Calculated properties

DFT-r2SCAN run on YbCsI₃ (#62) finished: unit-cell volume (20 atoms) = 916.4 Å³
DFT-r2SCAN run on Pd₅Nb (#155) finished: unit-cell volume (hexagonal axes) = 272.7 Å³, number of formula units Z = 3, volume per atom = 15.15 Å³
DFT-HSE06 run on LiBN2H6 (C2) finished: unit-cell volume (Z = 2) = 169.8 Å³
EAM (force field) run on PdMo₃ (#221) finished: unit cell volume (Z = 1) = 68.36 Å³
DFT-r2SCAN run on PbRb₂SeSO₆ (#166) finished: unit-cell volume (hexagonal axes) = 1210 Å³, number of atoms in the cell = 66
MACE-MPA-0 (machine-learned potential) run on Al₂AuBa₂ (#166) finished: cell volume (hexagonal axes) = 579.0 Å³, number of formula units Z = 3
DFT-PBEsol run on Mg6As3P (R-3m) finished: unit-cell volume (hexagonal axes) = 686.4 Å³, number of formula units Z = 3
DFT-PBE run on PdLi₂Ge (#216) finished: unit cell volume = 224.0 Å³, number of formula units Z = 4
PET-OMat-S (machine-learned potential) run on AuInSTe (R3m) finished: unit cell volume (hexagonal axes) = 361.9 Å³, number of atoms in the cell = 12
DFT-r2SCAN run on Al₃In₅Sb₈ (#8) finished: unit cell volume (32 atoms) = 1052 Å³
DFT-r2SCAN run on CuBr (Fddd) finished: unit cell volume = 713.0 Å³, number of atoms in the cell = 32
DFT-r2SCAN run on ScCs₂FrF₆ (#87) finished: cell volume V (20 atoms) = 448.9 Å³
TM run on lithium metatitanate (#44) finished: cell volume = 103.1 Å³, number of formula units Z = 2
SevenNet-0 (machine-learned potential) run on karrooite (magnesium dititanate) finished: unit-cell volume = 374.4 Å³, number of atoms in the cell = 32
BEEF-vdW run on PdLi4 (Immm) finished: volume of the unit cell = 161.4 Å³, number of atoms in the cell = 10
r2SCAN+rVV10 run on TeSe₂ (#40) finished: volume of the unit cell (12 atoms) = 403.7 Å³
r2SCAN+U run on ZnMnTeO6 (P-31c) finished: volume of the conventional unit cell = 193.0 Å³, number of formula units Z = 2
DFT-PBE run on MgZnO2 (Cm) finished: unit cell volume = 392.9 Å³, number of formula units Z = 8
DFT-PBE run on wurtzite AlSb (P63mc) finished: cell volume V (Z = 2) = 120.3 Å³
DFT-PBEsol run on GaAu₂Mg (#123) finished: volume of the unit cell = 67.13 Å³, number of formula units Z = 1
revPBE+D3 run on VCu₂RbS₄ (#40) finished: unit cell volume (32 atoms) = 685.4 Å³
DFT-PBEsol run on PbSn₃C₂Ge₂ (#160) finished: conventional cell volume (hexagonal axes) = 519.4 Å³, number of formula units Z = 3, volume per atom = 21.64 Å³
DFT-r2SCAN run on CuLiNa₂S₂ (#129) finished: unit cell volume (Z = 2) = 203.3 Å³
r2SCAN+rVV10 run on Mg₃H₄O (#164) finished: unit cell volume = 83.68 Å³, number of atoms in the cell = 8
DFT-r2SCAN run on MgZnTeSe (R3m) finished: unit-cell volume (hexagonal axes) = 331.7 Å³, number of formula units Z = 3
r2SCAN+rVV10 run on HgTe2 (P3221) finished: cell volume = 289.5 Å³, number of atoms in the cell = 9
DFT-HSE06 run on InRh₂Fe (#123) finished: unit cell volume = 60.03 Å³, number of formula units Z = 1
DFT-PBEsol run on Y4Ir7Pb6 (Im-3m) finished: unit cell volume = 683.7 Å³, number of atoms in the cell = 34
DFT-r2SCAN run on Rh2Pt6In (P42/mnm) finished: unit cell volume (18 atoms) = 275.9 Å³
DFT-PBEsol run on GeSi2N4 (P21/m) finished: cell volume (Z = 2) = 155.1 Å³, volume per atom = 11.08 Å³
DFT-r2SCAN run on Heusler AlTiRu₂ finished: cell volume V = 221.8 Å³, number of atoms in the cell = 16, volume per atom = 13.86 Å³
SCAN+rVV10 run on Mg2SnGeO6 (C2/m) finished: volume of the conventional unit cell = 197.8 Å³, number of formula units Z = 2, volume per atom = 9.888 Å³